DFT results

[r2SCAN] Rb2ZnPtCl6 (P-3m1): volume of the conventional unit cell = 258.1 Å³, number of atoms in the cell = 10, volume per atom = 25.81 Å³
[r2SCAN] SrAuGe2 (Cmcm): volume of the conventional unit cell (16 atoms) = 367.4 Å³
[BLYP+D3(BJ)] ordered Sr1.5Ca0.5Si0.5Ge0.5O4 (C2): volume of the conventional unit cell = 426.2 Å³, number of atoms in the cell = 28
[PBEsol] Sr2MoO4 (Fmmm): volume of the conventional unit cell (28 atoms) = 386.7 Å³, volume per atom = 13.81 Å³
[r2SCAN+U] CoZrRuO6 (P21/c): volume of the conventional unit cell = 377.6 Å³, number of formula units Z = 4
[PET-OMat-S (machine-learned potential)] AuSn2Sb2 (C222): volume of the conventional unit cell = 535.1 Å³, number of atoms in the cell = 20
[MACE-MPA-0 (machine-learned potential)] GeZr2SnO8 (Amm2): volume of the conventional unit cell = 277.1 Å³, number of atoms in the cell = 24
[GFN1-xTB (tight binding)] InGa4N5 (I-4m2): volume of the conventional unit cell = 273.0 Å³, number of formula units Z = 2